Computed values

When InGaAl2P4 (P3m1) is calculated with SevenNet-0 (machine-learned potential), the volume of the unit cell is 176.9 Å³, the number of formula units Z is 1 and the volume per atom is 22.11 Å³.

When C₄P₂F₁₂ (P-1) is calculated with r2SCAN+rVV10, the volume of the unit cell is 231.8 Å³ and the number of formula units Z is 1.

We ran DFT (PBEsol) on B11 ZrAg (P4/nmm) and found that its volume of the unit cell is 77.48 Å³ and its number of atoms in the cell is 4.

We ran DFT (PBE) on the calcium gallium oxide CaGa₄O₇ (C2/c) and found that its volume of the unit cell is 673.5 Å³ and its number of formula units Z is 4.

We ran r2SCAN meta-GGA on CaTi₄SnGe₂O₁₂ (Pmmn) and found that its volume of the unit cell is 540.0 Å³ and its number of atoms in the cell is 40.

We ran DFT (PBEsol) on the zirconium nickel silicide ZrNiSi₂ (P4mm) and found that its volume of the unit cell (4 atoms) is 58.38 Å³.

When orthorhombic Gd₂TiO₅ is calculated with HSE06 hybrid DFT, the volume of the unit cell (Z = 4) is 444.5 Å³.

When LiNbI₂Br₄ (P1) is calculated with HSEsol, the volume of the unit cell (Z = 1) is 252.6 Å³.

We ran DFT (PBE) on Ta2HfN3 (P-6m2) and found that its volume of the unit cell (12 atoms) is 135.5 Å³.

When Ca2LaRh9 (R-3m) is calculated with r2SCAN meta-GGA, the volume of the unit cell (hexagonal axes) is 629.3 Å³, the number of formula units Z is 3 and the volume per atom is 17.48 Å³.

When Hf3Ge (I-4) is calculated with r2SCAN meta-GGA, the volume of the unit cell (Z = 8) is 650.6 Å³.

When the strontium scandium hafnium oxide Sr₂₃ScHf₄O₃₂ (Cmmm) is calculated with r2SCAN0, the volume of the unit cell is 2026 Å³, the number of atoms in the cell is 120 and the volume per atom is 16.88 Å³.